We ran r2SCAN shifted to the HSE06 gap on double perovskite Sr2TmSbO6 (remark: 4f levels left out) and found that its optical absorption edge at 1 μm⁻¹ (direct transitions only) is 6.09 eV, its calculated energy difference ΔE (absorption onset minus band gap) is 0.40 eV, its optical absorption edge at 10 μm⁻¹ (direct transitions only) is 6.50 eV, its α_dir(589 nm) is 0.00 per μm and its ideal PCE at 0.5 μm absorber thickness (direct transitions only) is 0.0 %.

We ran r2SCAN+rVV10 shifted to the HSE06 gap on PbInBr2F (No. 59) and found that its optical absorption edge at 1 μm⁻¹ (direct transitions only) is 3.09 eV, its calculated energy difference ΔE (absorption onset minus band gap) is 0.09 eV, its optical absorption edge at 10 μm⁻¹ (direct transitions only) is 3.55 eV, its α_dir(589 nm) is 0.00 per μm and its ideal PCE at 0.5 μm absorber thickness (direct transitions only) is 3.4 %.

When Na2CeYO4 (No. 10) is calculated with r2SCAN+U shifted to the HSE06 gap, the optical absorption edge at 1 μm⁻¹ (direct transitions only) is 3.04 eV, the calculated energy difference ΔE (absorption onset minus band gap) is 0.11 eV, the optical absorption edge at 10 μm⁻¹ (direct transitions only) is 6.51 eV, the α_dir(589 nm) is 0.00 per μm and the ideal PCE at 0.5 μm absorber thickness (direct transitions only) is 4.1 %.

We ran r2SCAN+U shifted to the HSE06 gap on LaUTiO6 (No. 163) and found that its optical absorption edge at 1 μm⁻¹ (direct transitions only) is 4.83 eV, its calculated energy difference ΔE (absorption onset minus band gap) is 1.49 eV, its optical absorption edge at 10 μm⁻¹ (direct transitions only) is 4.98 eV, its α_dir(589 nm) is 0.00 per μm and its ideal PCE at 0.5 μm absorber thickness (direct transitions only) is 0.8 %.

When C6H14N8O4 (P21/c) is calculated with r2SCAN+rVV10 shifted to the HSE06 gap, the optical absorption edge at 1 μm⁻¹ (direct transitions only) is 4.65 eV, the calculated energy difference ΔE (absorption onset minus band gap) is 0.40 eV, the optical absorption edge at 10 μm⁻¹ (direct transitions only) is 4.68 eV, the α_dir(589 nm) is 0.00 per μm and the ideal PCE at 0.5 μm absorber thickness (direct transitions only) is 0.0 %.

When Cs3Rb3NiF8 (No. 166) is calculated with r2SCAN+U shifted to the HSE06 gap, the optical absorption edge at 1 μm⁻¹ (direct transitions only) is 5.96 eV, the calculated energy difference ΔE (absorption onset minus band gap) is 1.23 eV, the optical absorption edge at 10 μm⁻¹ (direct transitions only) is 8.33 eV, the α_dir(589 nm) is 0.00 per μm and the ideal PCE at 0.5 μm absorber thickness (direct transitions only) is 0.0 %.

We ran r2SCAN+U shifted to the HSE06 gap on CsMnO2 (No. 15) and found that its optical absorption edge at 1 μm⁻¹ (direct transitions only) is 4.11 eV, its calculated energy difference ΔE (absorption onset minus band gap) is 0.38 eV, its optical absorption edge at 10 μm⁻¹ (direct transitions only) is 4.46 eV, its α_dir(589 nm) is 0.00 per μm and its ideal PCE at 0.5 μm absorber thickness (direct transitions only) is 0.0 %.

When CrSnF4 (C2/c) is calculated with r2SCAN+U shifted to the HSE06 gap, the optical absorption edge at 1 μm⁻¹ (direct transitions only) is 3.15 eV, the calculated energy difference ΔE (absorption onset minus band gap) is 0.29 eV, the optical absorption edge at 10 μm⁻¹ (direct transitions only) is 4.89 eV, the α_dir(589 nm) is 0.00 per μm and the ideal PCE at 0.5 μm absorber thickness (direct transitions only) is 3.0 %.

We ran r2SCAN shifted to the HSE06 gap on TbY3V4O16 (No. 21) (remark: 4f levels left out) and found that its optical absorption edge at 1 μm⁻¹ (direct transitions only) is 4.85 eV, its calculated energy difference ΔE (absorption onset minus band gap) is 0.35 eV, its optical absorption edge at 10 μm⁻¹ (direct transitions only) is 5.24 eV, its α_dir(589 nm) is 0.00 per μm and its ideal PCE at 0.5 μm absorber thickness (direct transitions only) is 0.0 %.

We ran r2SCAN+rVV10 shifted to the HSE06 gap on Cs2TcCl2F4 (No. 12) and found that its optical absorption edge at 1 μm⁻¹ (direct transitions only) is 3.93 eV, its calculated energy difference ΔE (absorption onset minus band gap) is 0.01 eV, its optical absorption edge at 10 μm⁻¹ (direct transitions only) is 5.51 eV, its α_dir(589 nm) is 0.00 per μm and its ideal PCE at 0.5 μm absorber thickness (direct transitions only) is 0.0 %.

We ran r2SCAN+U shifted to the HSE06 gap on KNi4(PO4)3 (No. 58) and found that its optical absorption edge at 1 μm⁻¹ (direct transitions only) is 4.97 eV, its calculated energy difference ΔE (absorption onset minus band gap) is 0.46 eV, its optical absorption edge at 10 μm⁻¹ (direct transitions only) is 5.45 eV, its α_dir(589 nm) is 0.00 per μm and its ideal PCE at 0.5 μm absorber thickness (direct transitions only) is 0.0 %.

We ran r2SCAN shifted to the HSE06 gap on K3EuSb2O6 (No. 164) and found that its optical absorption edge at 1 μm⁻¹ (direct transitions only) is 3.01 eV, its calculated energy difference ΔE (absorption onset minus band gap) is 0.29 eV, its optical absorption edge at 10 μm⁻¹ (direct transitions only) is 3.07 eV, its α_dir(589 nm) is 0.00 per μm and its ideal PCE at 0.5 μm absorber thickness (direct transitions only) is 3.5 %.

When HoBi(AsO4)2 (No. 119) is calculated with r2SCAN shifted to the HSE06 gap (remark: 4f levels left out), the optical absorption edge at 1 μm⁻¹ (direct transitions only) is 4.72 eV, the calculated energy difference ΔE (absorption onset minus band gap) is 0.00 eV, the optical absorption edge at 10 μm⁻¹ (direct transitions only) is 5.10 eV, the α_dir(589 nm) is 0.00 per μm and the ideal PCE at 0.5 μm absorber thickness (direct transitions only) is 0.0 %.

We ran r2SCAN+rVV10 shifted to the HSE06 gap on C3H5AgOS2 (No. 14) and found that its optical absorption edge at 1 μm⁻¹ (direct transitions only) is 2.90 eV, its calculated energy difference ΔE (absorption onset minus band gap) is 0.11 eV, its optical absorption edge at 10 μm⁻¹ (direct transitions only) is 3.14 eV, its α_dir(589 nm) is 0.00 per μm and its ideal PCE at 0.5 μm absorber thickness (direct transitions only) is 6.1 %.

When ludwigite-type Ni5SnO4(BO3)2 (No. 62) is calculated with r2SCAN+U shifted to the HSE06 gap, the optical absorption edge at 1 μm⁻¹ (direct transitions only) is 4.76 eV, the calculated energy difference ΔE (absorption onset minus band gap) is 0.43 eV, the optical absorption edge at 10 μm⁻¹ (direct transitions only) is 5.17 eV, the α_dir(589 nm) is 0.00 per μm and the ideal PCE at 0.5 μm absorber thickness (direct transitions only) is 0.0 %.

When C26H30N4O9 (No. 5) is calculated with r2SCAN+rVV10 shifted to the HSE06 gap, the optical absorption edge at 1 μm⁻¹ (direct transitions only) is 3.71 eV, the calculated energy difference ΔE (absorption onset minus band gap) is 0.01 eV, the optical absorption edge at 10 μm⁻¹ (direct transitions only) is 4.04 eV, the α_dir(589 nm) is 0.00 per μm and the ideal PCE at 0.5 μm absorber thickness (direct transitions only) is 0.5 %.